- C2HgN2Se2 in P21/c: rVV10 (remark: doubtful) hole mass (harmonic mean over directions) 1.243 m_e
- KLa2NbO6 in C2/m: DFT-r2SCAN (remark: doubtful) hole mass (harmonic mean over directions) 3.047 m_e
- BaSrSnGeN4 in I-4: DFT-PBEsol hole mass (harmonic mean over directions) 1.017 m_e, shear modulus (Hill average) 39.59 GPa, Young's modulus (Hill average) 104.6 GPa, elastic constant C11 216.5 GPa, elastic constant C12 66.24 GPa, elastic constant C13 76.88 GPa
- Be2CdZnSe4 in P3m1: GAM hole mass (harmonic mean over directions) 0.444 m_e, shear modulus (Hill average) 26.18 GPa, Young's modulus (Hill average) 67.08 GPa, elastic constant C11 82.69 GPa, elastic constant C12 34.56 GPa
- YSc4AlN6 in P2/m: DFT-r2SCAN hole mass (harmonic mean over directions) 0.369 m_e
- Hf2ZrS3Se3 in P31m, free-standing 2D crystal, number of layers: 3: mTASK hole mass (harmonic mean over directions) 0.260 m_e
- CH7N7O4 in Pc, (001) plane strained biaxially by +2.4%: DFT (LDA) (remark: doubtful) hole mass (harmonic mean over directions) 4.726 m_e
- Ti2Fe3P2 in R3m: DFT-PBEsol hole mass (harmonic mean over directions) 0.632 m_e, shear modulus (Hill average) 119.2 GPa, Young's modulus (Hill average) 305.6 GPa, elastic constant C11 400.6 GPa, elastic constant C12 149.3 GPa
- InGaAl2Sb4 in Cm: DFT-r2SCAN hole mass (harmonic mean over directions) 0.137 m_e
- In2Ga2TeSe2S in Pm: HLE17 hole mass (harmonic mean over directions) 0.365 m_e
- Rb3KZn2Pb2 in Pm, (001)-plane biaxial strain: -2.25%, cell clamped out of plane: GLLB-SC hole mass (harmonic mean over directions) 1.459 m_e
- Cs3KAg4O4 in P1: DFT-r2SCAN (remark: doubtful) hole mass (harmonic mean over directions) 0.866 m_e
- Cs2Rb2HgBi2 in R-3m: DFT (LDA) (remark: doubtful: the gap is so narrow that the bands may be inverted) hole mass (harmonic mean over directions) 1.105 m_e
- LiGeP in R3m: DFT (LDA) (remark: doubtful: the gap is so narrow that the bands may be inverted) hole mass (harmonic mean over directions) 0.433 m_e
- Sr2Ta2O7 in Cmc21, (001) plane strained biaxially by +1%: DFT-PBEsol (remark: doubtful) hole mass (harmonic mean over directions) 1.789 m_e
- BaCa2InO4F in I4/mcm: DFT-PBEsol (remark: doubtful) hole mass (harmonic mean over directions) 3.350 m_e
- Rb4HfTe4 in I-42m: DFT-r2SCAN (remark: doubtful) hole mass (harmonic mean over directions) 3.299 m_e
- RbScSe2 in R-3m: TASK hole mass (harmonic mean over directions) 0.482 m_e
- SnH2F2 in C2/c, at 1 GPa: r²SCAN+D3(BJ) (remark: doubtful) hole mass (harmonic mean over directions) 0.882 m_e
- MgHfO3 in Cmcm: DFT-r2SCAN hole mass (harmonic mean over directions) 0.880 m_e
- MgGa2Se2Te2 in P1: DFT (LDA) (remark: doubtful) hole mass (harmonic mean over directions) 0.307 m_e
- SrCaMo2O8 in I-4: DFT (LDA) (remark: doubtful) hole mass (harmonic mean over directions) 2.143 m_e
- InAl4N4As in I-4: DFT-r2SCAN hole mass (harmonic mean over directions) 1.896 m_e, shear modulus (Hill average) 85.70 GPa, Young's modulus (Hill average) 217.4 GPa, elastic constant C11 241.0 GPa, elastic constant C12 97.48 GPa
- HP1-SiS2, under uniaxial strain of -2.4% in the [001] direction: vdW-DF-C09 hole mass (harmonic mean over directions) 1.175 m_e, energy relative to the unstrained cell 1.980 meV/atom, uniaxial stress, positive in tension -1.163 GPa